{"compound": "PtZn7Ni", "space_group": "Fmm2, no. 42", "method": "HSEsol", "volume of the unit cell (Z = 4) [Å³]": 484.7}
{"compound": "Sm3SbO7", "space_group": "Cmcm, no. 63", "method": "r2SCAN", "unit cell volume (44 atoms) [Å³]": 617.8, "volume per atom [Å³]": 14.04}
{"compound": "Ag2CoF6", "space_group": "P42/mnm", "method": "r2SCAN", "unit cell volume [Å³]": 249.3, "number of atoms in the cell": 18, "volume per atom [Å³]": 13.85}
{"compound": "Na2CaZrF8", "space_group": "I-4", "method": "r2SCAN", "unit cell volume [Å³]": 311.3, "number of atoms in the cell": 24}
{"compound": "TaVSe5", "space_group": "I4mm, no. 107", "method": "PBE", "volume of the unit cell [Å³]": 531.2, "number of formula units Z": 2, "volume per atom [Å³]": 37.94}
{"compound": "HfSnGeSi3N8", "space_group": "Pm, no. 6", "method": "PET-MAD-S 1.6 (machine-learned potential)", "cell volume (Z = 1) [Å³]": 175.4}
{"compound": "YNiPb", "space_group": "P63/mmc, no. 194", "method": "rev-vdW-DF2", "unit cell volume (Z = 2) [Å³]": 126.7}
{"compound": "La2ScAlO6", "space_group": "P4/mmm", "method": "PBEsol", "cell volume V (10 atoms) [Å³]": 119.2}